O8Ti3Zn2 in P4_332, Nb(Ti) defect | r2SCAN with HSE06 band edges (remark: further charges may be stable) | PL band width W(300 K) for hole capture by the 0 state: 0.61 eV
CuFSeSr in P4/nmm, Br(Se) defect | r2SCAN with HSE06 band edges | PL band width W(300 K) for hole capture by the -1 state: 0.41 eV
β-Ba2O4Ti, Ti(i) defect | HSE06 | emission FWHM at 300 K for electron capture in charge state +4: 0.70 eV
ordered CdTe0.75Se0.25 in Pmm2, Te(Cd) defect, Wyckoff position 1a (0, 0, 0) | r2SCAN+rVV10 with HSE06 band edges (remark: further charges may be stable) | emission FWHM at 300 K for electron capture in charge state +1: 0.35 eV
BeCdS2 in Pna2_1, F(S) defect, Wyckoff position 4a (0.05, 0.6, 0.66) | r2SCAN with HSE06 band edges (remark: further charges may be stable) | PL band width W(300 K) for hole capture by the -1 state: 0.44 eV
PdSe2 in P21/c, Cl on Se's site | r2SCAN+rVV10 with HSE06 band edges (remark: further charges may be stable) | PL band width W(300 K) for hole capture by the -1 state: 0.20 eV
Al7BN8 in Cm, B(Al) defect, Wyckoff position 2a (0.52, 0, 0.0) | r2SCAN with HSE06 band edges (remark: further charges may be stable) | emission FWHM at 300 K for electron capture in charge state +1: 0.74 eV
Se4Te2W3 in P-6m2, Cr(W) defect, Wyckoff position 1a (0, 0, 0) | r2SCAN+rVV10 with HSE06 band edges (remark: further charges may be stable) | emission FWHM at 300 K for electron capture in charge state +1: 0.23 eV
CaGeO3 in P-1, Al(Ge) defect, 2i site at (0.48, 0.44, 0.81) | r2SCAN with HSE06 band edges (remark: further charges may be stable) | emission FWHM at 300 K for electron capture in charge state 0: 0.73 eV
Al2MgS4 in R-3m, Si(Al) defect | r2SCAN+rVV10 with HSE06 band edges | PL band width W(300 K) for hole capture by the -1 state: 0.56 eV
As2Mg in I4_122, v(As) defect | r2SCAN with HSE06 band edges | PL band width W(300 K) for hole capture by the -1 state: 0.32 eV
B2CaO6Sr2 in R-3m, Be(B) defect | r2SCAN with HSE06 band edges (remark: further charges may be stable; The perfect crystal gains by a distortion that a defect or a carrier set off in another calculation, so it is probably unstable at 0 K, and these numbers are for the undistorted form) | emission FWHM at 300 K for electron capture in charge state 0: 0.81 eV
O5TaV in P2_1/c, Ta(i) defect | r2SCAN with HSE06 band edges (remark: further charges may be stable) | PL band width W(300 K) for hole capture by the +4 state: 0.78 eV
fergusonite LuNbO4 in C2/c, Lu on Nb's site | r2SCAN with HSE06 band edges (remark: further charges may be stable) | emission FWHM at 300 K for electron capture in charge state -1: 0.63 eV
Cl3I in P2_1/c, v(Cl) defect, 4e (0.29, 0.08, 0.32) | r2SCAN+rVV10 with HSE06 band edges | PL band width W(300 K) for hole capture by the -1 state: 0.37 eV
ordered ZnTe0.5Se0.5 in I-42d, Se(Zn) defect | r2SCAN+rVV10 with HSE06 band edges | PL band width W(300 K) for hole capture by the -1 state: 0.50 eV